Simulation summary

Within PET-MAD-S 1.6 (machine-learned potential), ScAlGa$_{6}$O$_{12}$ in P1 is found to have a cell volume V (Z = 1) of 213.3 Å³.

ordered MgSn$_{0.5}$Si$_{0.5}$Sb$_{2}$ in I$\bar{4}$ was studied in SevenNet-0 (machine-learned potential), where its cell volume V (16 atoms) equals 537.9 Å³ and its volume per atom equals 33.62 Å³.

Au$_{3}$BiSe$_{4}$ in I$\bar{4}$2m was studied in hybrid DFT (HSE06), where its cell volume V (Z = 2) equals 441.8 Å³ and its volume per atom equals 27.62 Å³.

MgOsO$_{4}$ in P2/c was studied in DFT (PBEsol), where its cell volume V equals 130.1 Å³, its number of atoms in the cell equals 12 and its volume per atom equals 10.84 Å³.

Te$_{2}$AsPCl$_{2}$ in Pm was studied in DFT (LDA), where its cell volume V equals 145.9 Å³, its number of formula units Z equals 1 and its volume per atom equals 24.32 Å³.

Within DFT (r2SCAN), Nb$_{4}$Cr$_{3}$Cu$_{3}$ in P4/nmm is found to have a cell volume V (Z = 4) of 583.6 Å³.

Ba$_{2}$BiTaO$_{6}$ in C2/m was studied in DFT (PBE), where its cell volume V (20 atoms) equals 323.9 Å³ and its volume per atom equals 16.19 Å³.

Within DFT (r2SCAN), Sc in Im$\bar{3}$m is found to have a cell volume V of 50.28 Å³ and a number of atoms in the cell of 2.

VMoAl in Cmcm was studied in DFT (r2SCAN), where its cell volume V equals 174.0 Å³ and its number of formula units Z equals 4.

Ba$_{5}$Sc$_{2}$Nb$_{14}$O$_{23}$F$_{2}$ in I4/mmm was studied in DFT (r2SCAN), where its cell volume V equals 1267 Å³ and its number of formula units Z equals 2.

Zn in P6/mmm was studied in PET-OMat-S (machine-learned potential), where its cell volume V (3 atoms) equals 46.35 Å³ and its volume per atom equals 15.45 Å³.

RbKPuO$_{4}$ in Cmcm was studied in r²SCAN+U, where its cell volume V (28 atoms) equals 506.2 Å³.